DFT results

compound, symmetry, method, remark, result, experiment
Ca2Ag5Zn4, Fmmm, r²SCAN, -, hull distance 58 meV per atom; crystal binding energy relative to isolated atoms 2.39 eV/atom; total DOS at the Fermi energy 0.40 per eV per atom; band-structure Sommerfeld coefficient γ_band 10.4 mJ/(mol K²); theoretical density 6.58 g/cm³, -
MgBeSi2P4, I-4, r²SCAN, -, vibrational entropy at 50 K 6.4 J/(mol K); vibrational entropy at 100 K 32.0 J/(mol K); vibrational entropy at 200 K 95.2 J/(mol K); vibrational entropy at 298 K 152.8 J/(mol K); vibrational entropy at 600 K 276.0 J/(mol K); vibrational entropy at 1000 K 373.6 J/(mol K), -
HfZrN2, R-3m, "r2SCAN, harmonic, at constant volume", -, harmonic vibrational heat capacity at 298 K calculated with r2SCAN 79.2 J/(mol K), -
Sc6Al2CN, Fm-3m, r²SCAN, -, hull distance 0.0 meV per atom; crystal binding energy relative to isolated atoms 5.33 eV/atom; total DOS at the Fermi energy 0.32 per eV per atom; band-structure Sommerfeld coefficient γ_band 7.6 mJ/(mol K²); theoretical density 3.29 g/cm³, -
Ag2FeSnSe4, Pmn2_1, r2SCAN+rVV10, -, vibrational entropy at 50 K 71.2 J/(mol K); vibrational entropy at 100 K 152.8 J/(mol K); vibrational entropy at 200 K 268.0 J/(mol K); vibrational entropy at 298 K 343.2 J/(mol K); vibrational entropy at 600 K 479.2 J/(mol K); vibrational entropy at 1000 K 580.8 J/(mol K), "Ag2FeSnSe4 (phase not stated): standard entropy = 334.9 J/(mol K) (298 K, EMF of galvanic cells)"
"a-Ni-Si-Cu (28 at.% Si and 9 at.% Cu, balance Ni)", -, r²SCAN, a learned potential made the glass; some cells are partly ordered, D(EF) 0.54 per eV per atom; unrenormalised electronic heat capacity coefficient 1.6 ×10⁻⁴ k_B/K per atom, -
NiIr3, P-6m2, r²SCAN, -, hull distance 86 meV per atom; crystal binding energy relative to isolated atoms 6.43 eV/atom; total DOS at the Fermi energy 1.10 per eV per atom; band-structure Sommerfeld coefficient γ_band 10.32 mJ/(mol K²); theoretical density 19.53 g/cm³; formation energy with SOC 0.066 eV/atom, -
ZnSnGe2O6, C2/c, r²SCAN, -, isochoric molar heat capacity at 50 K 45 J/(mol K); isochoric molar heat capacity at 100 K 96 J/(mol K); isochoric molar heat capacity at 200 K 157 J/(mol K); isochoric molar heat capacity at 298 K 190 J/(mol K); isochoric molar heat capacity at 600 K 229 J/(mol K); isochoric molar heat capacity at 1000 K 241 J/(mol K), -